First-principles data

With r²SCAN+U, we obtain for TlCrPuO6 (space group #163) an oxygen electric field gradient (Vzz) of -6.26 ×10²¹ V/m², an oxygen electric field gradient (EFG) asymmetry parameter of 0.53, an absolute value of the nuclear quadrupole coupling constant of oxygen of 3.88 MHz and a highest-frequency O NQR line of 1.11 MHz.
Calculations on cubic InAs (100) on an orthorhombic YCuS2 (100) substrate with r²SCAN+rVV10 yield a separation work of 0.904 J/m^2, a minimum interfacial distance of 2.71 angstrom and an interface dipole barrier of 0.741 eV.
Calculations on ZnTiF6·6H2O (space group R-3) with r²SCAN+rVV10 shifted to the HSE06 gap yield an optical absorption edge at 1 μm⁻¹ (direct transitions only) of 5.41 eV, a calculated absorption onset energy minus bandgap of 0.04 eV, an optical absorption edge at 10 μm⁻¹ (direct transitions only) of 6.72 eV, an optical absorption coefficient for vertical transitions at a wavelength of 589 nm of 0.00 per μm and an ideal PCE at 0.5 μm absorber thickness (direct transitions only) of 0.0 %.
With r²SCAN, we obtain for a neutral Ba-site vacancy in BaSr2MgSi2O8 (space group #164) (Ba-rich) an unrelaxed defect formation energy of 11.36 eV.
With r²SCAN, we obtain for Y2ScInC (space group #123) a volume per atom of 22.1 Å3/atom.
With HSE, we obtain for MgV2P2O10 (space group #12) (under uniaxial strain of +2% in the [010] direction, other dimensions fixed) a largest atomic spin magnetic moment of 1.049 Bohr magnetons, an energy difference ΔE with respect to the unstrained lattice of 3.718 meV atom⁻¹ and an applied uniaxial stress (σ > 0 for tension) of 5.295 GPa.
With r²SCAN, we obtain for lanthanum polyphosphate (LaP3O9) (space group #20) a nearest-neighbour P–O distance of 1.48 angstrom and a nearest-neighbour La–O distance of 2.43 angstrom.
Calculations on Zn2TeS (space group Cm) (at 600 K) with r²SCAN yield a lattice thermal conductivity κL of an individual 100 nm crystallite along the a axis of 2.5 W/mK, a lattice thermal conductivity along the b axis within a single 100 nm grain of 3.1 W/mK and a phonon thermal conductivity in the c direction inside one 100 nm grain of 2.6 W/mK.